First-principles data

compound	symmetry	case	theory	electronic density of states near the Fermi level (within about 0.2 eV) [states/eV per atom]	strain-induced change in total energy [meV atom⁻¹]	average in-plane normal stress (+ tensile, − compressive) [GPa]
Ge2 Ta2 W1	P4/mbm	(001) biaxial strain, ε = -3%	r²SCAN+SOC	0.497	32.34	-10.77